Computed values

At the r2SCAN level, NiPtZn2 intermetallic (space group P4/mmm) shows a unit cell volume (4 atoms) of 51.52 Å³.
According to HSE06, PbPtSe2 (lead platinum selenide) (space group P-3m1) has a unit cell volume (Z = 3) of 312.5 Å³.
According to r²SCAN+rVV10, CrAsO4 (space group Pnma) has a unit cell volume (24 atoms) of 265.0 Å³.
According to PET-OMat-S (machine-learned potential), Cu4PtNi2Al (space group R-3m) has a unit cell volume (hexagonal axes) of 295.3 Å³ and a number of atoms in the cell of 24.
According to LAK, Na2O2 (sodium oxide) (space group P-62m) has a unit cell volume of 143.0 Å³ and a number of atoms in the cell of 12.
According to HSE06, YGaSe2 (yttrium gallium selenide) (space group R-3m) has a unit cell volume (hexagonal axes, 12 atoms) of 319.3 Å³.
According to r2SCAN, Sc4ZrPd5 intermetallic (space group P4/mmm) has a unit cell volume of 180.1 Å³ and a number of formula units Z of 1.
At the r2SCAN level, Lu2MgPtO6 (lutetium magnesium platinum oxide) (space group P2_1/c) shows a unit cell volume (Z = 2) of 223.0 Å³.
According to r²SCAN+D3(BJ), HfSnPtS6 (hafnium tin platinum sulfide) (space group P3m1) has a unit cell volume of 191.9 Å³ and a number of formula units Z of 1.
At the r2SCAN level, CaCu8In3 intermetallic (space group R3m) shows a unit cell volume (hexagonal axes) of 543.2 Å³ and a number of formula units Z of 3.
According to PBEsol, half-Heusler TiCoSb has a unit cell volume of 196.9 Å³ and a number of atoms in the cell of 12.
According to r2SCAN, U3Cu3Sn4 intermetallic (space group I-43d) has a unit cell volume of 888.8 Å³ and a number of formula units Z of 4.
According to r²SCAN+D3, BaCrO4 (barium chromium oxide) (space group Pnma) has a unit cell volume (24 atoms) of 364.3 Å³.
According to LAK, Ta4GaC2P (space group P-6m2) has a unit cell volume (Z = 1) of 113.9 Å³ and a volume per atom of 14.23 Å³.
According to CHGNet 0.3.0 (machine-learned potential), TbRhSi3 (terbium rhodium silicide) (space group I4mm) has a unit cell volume (10 atoms) of 170.7 Å³.
At the PET-MAD-S 1.6 (machine-learned potential) level, Hg3Mg5S7Se (space group P3m1) shows a unit cell volume of 390.7 Å³, a number of formula units Z of 1 and a volume per atom of 24.42 Å³.